Formula & Space group & Case & Theory & N(E) within ~0.2 eV of E_F [states/eV per atom] & Elastic strain energy [meV atom⁻¹] & Uniaxial stress (tension positive) [GPa] \\
\hline
Ti3NbC2N2 & R3m & -1.5% uniaxial strain along [11-20] & r2SCAN & 0.358 & 3.347 & -7.162 \\